First-principles data

Formula & Symmetry & Method & Volume-normalised absorption cross-section of a small spherical particle in water over 400–700 nm [μm²/μm³] & Volume-normalised absorption cross-section of a small spherical particle in water over 700–1350 nm [μm²/μm³] \\
\hline
CaCu$_{2}$Mg$_{2}$Si$_{2}$ & R$\bar{3}$m, No. 166 & DFT-r2SCAN & 9.6 & 6.0 \\
Ca2Pd3Sb & R-3m & DFT-r2SCAN & 29 & 6.6 \\
delta-Al$_{3}$Pd$_{2}$ & - & DFT-r2SCAN & 21 & 8.4 \\
HgPuRh & Cmcm, No. 63 & DFT-r2SCAN & 15 & 4.5 \\
GaP$_{2}$Ta$_{5}$ & I4/mcm, No. 140 & DFT-r2SCAN & 14 & 5.1 \\
MoSi2-type CuHf$_{2}$ & I4/mmm, No. 139 & DFT-r2SCAN & 12 & 5.2 \\
Rh3PtGa2 & P2/m & DFT-r2SCAN & 15 & 4.4 \\
PdRhTe$_{4}$ & P2/m, No. 10 & r2SCAN+rVV10 & 15 & 4.2 \\
AuSi$_{2}$Y & Cmcm, No. 63 & DFT-r2SCAN & 13 & 5.3 \\
AgPtSr$_{2}$Zn$_{6}$ & C2/m, No. 12 & DFT-r2SCAN & 26 & 4.0 \\
As$_{23}$Cu$_{44}$Sr$_{7}$ & Fm$\bar{3}$m, No. 225 & DFT-r2SCAN & 12 & 7.4 \\
ScTiZr$_{4}$ & C2/c, No. 15 & DFT-r2SCAN & 13 & 4.1 \\